First-principles data

* Hf3Zr2In3 [Immm]: MACE-MPA-0 (machine-learned potential) (remark: without LO-TO splitting) ω_max(Γ) 157 1/cm